Calculated properties

crystal & space group & method & remark & magnetic moment per formula unit [μB] \\
\hline
Lu$_{2}$MnIr$_{4}$As$_{3}$ & P-4m2 & PBEsol & not the ground state & 1.85 \\
K$_{4}$Cu$_{2}$(O$_{2}$)(OH)$_{6}$·10H$_{2}$O & P-1 & r2SCAN+rVV10 & - & 0.00 \\
Co$_{4}$Ni$_{3}$Pd & P2/m & OFR2 & another spin order may be lower & 9.23 \\
Zr$_{5}$Si$_{3}$C & P6$_{3}$/mcm & r²SCAN & - & 0.00 \\